SnTeSe4 (space group P2/m), electrons by r2SCAN+SOC (remark: The undoped crystal's own electrons and holes change the coefficient by 10 μV/K or more up to 10¹⁹ per cm³ at 300 K, up to 10²⁰ at 600 K and up to 10²⁰ at 900 K, and the second set's often at heavier doping and lower temperature too. Those values, of which some even have their sign reversed, hang on the overlap, and on giving electrons and holes the same relaxation time. r2SCAN can close a real gap. HSE06 gives these bands a gap of 0.22 eV) → 900 K Seebeck coefficient when doped to 1e+18 carriers per cubic centimeter 38 uV/K, 900 K Seebeck coefficient when doped to 1e+19 carriers per cubic centimeter 30 uV/K, 900 K Seebeck coefficient when doped to 1e+20 carriers per cubic centimeter -40 uV/K
Nd2HgO4 (space group C2/m) by r²SCAN → G-modulus 45.0 GPa, Young's modulus (Y) 119 GPa, Poisson ratio 0.32, density 7.85 g/cm^3, bulk modulus (K) 103 GPa, universal anisotropic index 0.55
Al3NPAs (space group Imm2), -1% uniaxial strain along [010] by r²SCAN → lowest optical phonon frequency at Γ (imaginary shown as negative) 112.2 1/cm, mean κ_lat (T = 300 K) 26.51 W/(m K), Tr(κL)/3 at 300 K with zero isotopic mass variance 26.52 W/(m K)
AlCo (space group P2_13) by GGA-PBEsol → formation energy from the elements -0.41 eV/atom [expt.: AlCo (Pm-3m): formation enthalpy -108 kJ/mol]
Al4Zr2C5 (space group R-3m), neutral missing Zr atom, Zr-rich by r²SCAN → unrelaxed formation energy E_f 9.67 eV, net moment change 0.0 Bohr magnetons
Pt3RhCa2Sb4 (space group P-4m2) by r²SCAN → cell volume per atom 22.4 Å^3/atom
Sc2SeS2 (space group Immm), Sc vacancy, in the growth that favours it most by r2SCAN with HSE06 band edges (remark: further charges may be stable) → charge-state +3 formation energy (EF at the VB maximum) 1.76 eV, charge-state +1 formation energy (EF at the VB maximum) 2.40 eV, charge-state 0 formation energy (EF at the VB maximum) 3.55 eV, charge-state -1 formation energy (EF at the VB maximum) 3.93 eV, charge-state -3 formation energy (EF at the VB maximum) 5.34 eV
Li2HfCl6 (space group P-31m) by rVV10 → formation energy from the elements -2.06 eV/atom
InHgCuTe3 (space group Cm) by r2SCAN+rVV10 → number of 3d electrons per copper atom in filled states 9.8, occupied Cu 3d band center relative to the Fermi level -2.33 eV, number of 5d electrons per mercury atom in filled states 10, occupied Hg 5d band center relative to the Fermi level -7.43 eV, number of 5s electrons per indium atom in filled states 1.2, occupied In 5s band center relative to the Fermi level -6.59 eV
BiBaSbO6 (space group P-31c), Sb-on-Bi antisite defect by r2SCAN with HSE06 band edges → PL FWHM (300 K, electron capture, initial charge +1) 0.77 eV
CoFeMn2Ba2P4 (space group C222), at 3 GPa by r²SCAN → cell length a 5.359 Å, b 12.14 Å, unit-cell parameter c 5.360 Å, density 5.933 g/cm^3, average nearest-neighbor distance 2.407 Å, shortest Co–X distance (X in the first shell) 2.197 Å
Al2SrGeO6 (space group C2/c), electrons by r2SCAN+SOC → peak relaxation-time-normalized power factor at 300 K 2.8 ×10¹⁰ W/(m K² s), peak relaxation-time-normalized power factor at 600 K 7.7 ×10¹⁰ W/(m K² s), peak relaxation-time-normalized power factor at 900 K 14 ×10¹⁰ W/(m K² s)
Mn3O2F4 (space group P-1) by r2SCAN+U → formation energy relative to the convex hull 46 meV atom⁻¹, density 4.32 g/cm^3
PbLaO2Br (space group I4mm) by TASK → directionally averaged hole effective mass (harmonic mean) 2.379 m0
Ti3RuRh2 (space group P4/mmm) by r²SCAN → formation energy from the elements -0.80 eV/atom
ZnCu2SiTeS3 (space group Cm) by HSE → calculated direct gap Eg^dir 1.93 eV, calculated band gap with SOC 1.87 eV
Zn6Pd5Ni (space group Cmmm) by r²SCAN → G-modulus 57.9 GPa, Young's modulus (Y) 155 GPa, Poisson ratio 0.34, density 10 g/cm^3, bulk modulus (K) 162 GPa, universal anisotropic index 1.6
BaLa2MnN4 (space group Cmcm) by r²SCAN → largest magnetic moment from the spin density integrated over an atomic sphere 2.21 Bohr magnetons
Ni4Co15V (space group P4/mmm) by r²SCAN → μ_0M_s 1.50 T, P(EF) -71 %
FeErC (space group P4_2/mmc) by r²SCAN (remark: 4f moments left out) → maximum atomic magnetic moment μ_max 1.98 Bohr magnetons, μ_0M_s 0.00 T, magnitude of the spin polarization at the Fermi level 0.00 %, min(E_non-FM) − EFM -199 meV per magnetic atom
monoclinic CoGeO3, (010) slab, outermost layer 2 O, subsurface Co by r2SCAN+U → surface energy γ 0.95 J/m²
CuYBaTe3 (space group Cmcm) by r²SCAN → temperature derivative of the conduction band minimum energy at 300 K without thermal expansion -0.09 meV/K, ZPR_c at fixed lattice constants -24 meV, conduction band edge shift at 300 K (fixed lattice) -45 meV
NaVF4 (space group P21/c) by r2SCAN+U → average net Bader charge per Na atom 0.91 e, average net Bader charge per V atom 2.13 e, average net Bader charge per F atom -0.76 e
PbFCl-type NdSF, N substitutional on S, in the growth that favours it most by r2SCAN with HSE06 band edges (remark: further charges may be stable) → charge-state +3 formation energy (EF at the VB maximum) 0.75 eV, charge-state +2 formation energy (EF at the VB maximum) 0.38 eV, charge-state +1 formation energy (EF at the VB maximum) 1.34 eV, charge-state 0 formation energy (EF at the VB maximum) 2.22 eV, charge-state -1 formation energy (EF at the VB maximum) 3.43 eV